DFT results

Y4PtPTe2 (space group No. 10); r2SCAN+rVV10; volume 26 Å³ per atom
silicon-carbon-hydrogen glass (6 at.% Si, 78 at.% C and 16 at.% H, 2.163 g/cc); r2SCAN+rVV10 (remark: a learned potential made the glass); calculated pressure 1.0 GPa
gallium phosphite (space group No. 176), evaluated at temperature T = 300 K; DFT-r2SCAN; a-axis κph within one 100 nm crystallite 1.2 W/(m·K); κL along b in a single 100 nm grain 1.2 W/(m·K); c-axis κph within one 100 nm crystallite 4.2 W/(m·K)
CuAlTe2 (001) (I-42d)/AlInAs2 (001) (P-4m2) [zincblende (100)], fit 4; r2SCAN+rVV10; closest atomic contact across the interface 2.35 Å
potassium manganese chloride (space group No. 11); DFT-r2SCAN (remark: not the ground state); magnetization M 1.0 μB per atom
MgMn4O4F6 (space group No. 1); r2SCAN+U; bulk elastic modulus 95 GPa
Hf2ZrPt3Ni3Zn3 (space group No. 44); DFT-PBEsol (remark: doubtful: the cell and its end members may not have kept one structure); enthalpy of mixing ΔH_mix from the F-43m end members HfPtNiZn and ZrPtNiZn 0.006 meV per atom
La3AgSiSe7 (space group No. 173), electron trapped by its own lattice distortion; DFT-r2SCAN (remark: no self-trapped carrier was found); self-trapping energy EST 0.00 eV